First-principles data

Sr4Zn4Bi3AsF4 (space group I4mm) | HSE06 | unit cell volume: 710.5 Å³ | number of atoms in the cell: 32 | volume per atom: 22.20 Å³
trigonal In2PSb (space group #156) | PBE | volume of the unit cell: 125.2 Å³ | number of formula units Z: 1
trigonal W2RuNi2Si4 (space group #156) | r2SCAN | volume of the unit cell (9 atoms): 132.3 Å³
orthorhombic Sr2Ir2Si5Ge (space group #38) | PBEsol | cell volume (20 atoms): 366.0 Å³
cubic Cr6RuPd (space group #200) | PBEsol | unit cell volume: 96.61 Å³ | number of atoms in the cell: 8
La2S3 (space group Pnma) | r2SCAN | unit-cell volume: 507.2 Å³ | number of formula units Z: 4
monoclinic Ir2Cu3Zn4 (space group #12) | r2SCAN | cell volume (18 atoms): 233.5 Å³
Co2NiPt3Si6 (space group Pm) | r2SCAN | conventional cell volume (Z = 1): 154.3 Å³